BEEF-vdW gives Ti2Cl3Br3 (space group Amm2, #38) a volume of the unit cell of 469.8 Å³ and a number of formula units Z of 2.
HSE06 predicts that Sr2CdZnO2Te2 (space group P3m1, #156) has a unit-cell volume (8 atoms) of 198.4 Å³ and a volume per atom of 24.80 Å³.
MACE-MPA-0 (machine-learned potential) gives intermetallic Pd2Au2In3Sn (space group Amm2, #38) a volume of the unit cell (Z = 4) of 655.9 Å³.
r²SCAN predicts that cubic perovskite CsCdF3 has a unit cell volume of 90.37 Å³ and a number of formula units Z of 1.
HSE06 gives the magnesium germanide Mg2Ge3 (space group C2/m, #12) a volume of the conventional unit cell of 194.3 Å³, a number of atoms in the cell of 10 and a volume per atom of 19.43 Å³.
r²SCAN gives Zr8NbV15O56 (space group R3) a volume of the conventional unit cell (hexagonal axes) of 4262 Å³, a number of formula units Z of 3 and a volume per atom of 17.76 Å³.
r2SCAN+rVV10 gives FeC2N2S2 (space group C2/m, #12) (remark: not the ground state) a unit-cell volume (Z = 2) of 230.2 Å³.
r2SCAN+D3(BJ)-ATM predicts that Sr2MgTeO6 (space group C2/m, #12) has a volume of the unit cell of 246.7 Å³ and a number of atoms in the cell of 20.
r²SCAN gives intermetallic Ti5NbCu6 (space group Immm, #71) a conventional cell volume of 342.9 Å³ and a number of formula units Z of 2.
GGA-PBE gives TiSn3S7Te (space group R3m, #160) a conventional cell volume (hexagonal axes) of 894.0 Å³ and a number of formula units Z of 3.
r2SCAN+rVV10 predicts that SrSeS2 (space group P-421m) has a cell volume (Z = 2) of 183.4 Å³ and a volume per atom of 22.93 Å³.
MACE-MPA-0 (machine-learned potential) gives Sr2InNbO6 (space group P21/c) a cell volume V (20 atoms) of 278.6 Å³ and a volume per atom of 13.93 Å³.